RbSbAs₂O₈ (space group P3̄) / r2SCANh / theoretical band-gap energy: 4.33 eV
cubic perovskite CaCsF₃ (space group Pm3̄m) / GW (G0W0 from PBE) / theoretical band-gap energy: 10.42 eV